CrGeSe4 (space group C2/m, No. 12) was studied in r2SCAN+rVV10, where its magnetic moment per formula unit equals 0.00 μB.
Within r2SCAN+rVV10, Li2HgSiTe4 (space group I-42m, No. 121) is found to have a magnetic moment per formula unit of 0.00 μB.
Within DFT (r2SCAN), the Th-Rh compound Th2Rh (space group I4/mcm, No. 140) is found to have a magnetic moment per formula unit of 0.00 μB.
barium copper niobium selenide (BaCuNbSe4) (space group C2, No. 5) was studied in r2SCAN+rVV10, where its magnetic moment per formula unit equals 0.00 μB.
rubidium zirconium selenide (Rb2ZrSe3) (space group Cmcm, No. 63) was studied in DFT (PBE), where its magnetic moment per formula unit equals 0.00 μB.
Within DFT (r2SCAN), Ti4In2C (space group I41/amd) is found to have a magnetic moment per formula unit of 1.43 μB.
HfNI (space group R-3m) was studied in r2SCAN+rVV10, where its magnetic moment per formula unit equals 0.00 μB.
Within hybrid DFT (HSE06), copper zinc titanium sulfide (Cu2ZnTiS4) (space group P-42m, No. 111) is found to have a magnetic moment per formula unit of 0.00 μB.